{"compound": "Pd3Ni3Mo", "space_group": "P6_3/m, No. 176", "method": "r2SCAN", "mean Bader charge (Mo) [e]": 0.90, "mean Bader charge (Ni) [e]": -0.06, "mean Bader charge (Pd) [e]": -0.24}